DFT results

1. RbGdTeS [R3m]: r2SCAN+rVV10 electron mass (in the ab plane) 0.67 m_e, electron mass (along c) 0.83 m_e
2. Cd2Mg5Te7 [R3m]: r2SCAN meta-GGA hole mass (harmonic mean over directions) 0.464 m_e
3. M-yttrium tantalate [C2/c], uniaxial strain ∥ [100]: +3%, transverse dimensions constant: HSE06+BSE binding energy of the lowest direct exciton 0.859 eV, energy of the lowest bright exciton 5.417 eV, refractive index at 589 nm with excitons 2.147
4. cadmium selenide (110) [F-43m]/indium arsenide (110) [F-43m]: r2SCAN+rVV10 work of separation 1.14 J/m², shortest distance across 2.60 Å, interface dipole 0.227 eV